With r²SCAN+rVV10, we obtain for the UTeO6 (01-12) surface in #148 a surface semilocal ionisation energy of 8.92 eV and a surface semilocal electron affinity of 6.83 eV. Calculations on the (001) surface of beta-VO(PO4) in Pnma with r²SCAN+rVV10 yield a surface semilocal ionisation energy of 7.89 eV and a surface semilocal electron affinity of 5.86 eV. With r²SCAN+rVV10, we obtain for the InGaTeO6 (0001) surface in #149 (atoms: as cut) a surface semilocal ionisation energy of 6.44 eV and a surface semilocal electron affinity of 4.18 eV. Calculations on the Tl2Cu2SiO4 (100) surface in #15 with r²SCAN+rVV10 yield a surface semilocal ionisation energy of 4.62 eV and a surface semilocal electron affinity of 2.65 eV.